First-principles data

RuSi2O6 [C2/c, #15] by r²SCAN → unit-cell volume 415.1 Å³, number of atoms in the cell 36
YAg2Ga2 [I4/mmm, #139] by LDA → unit cell volume (10 atoms) 187.8 Å³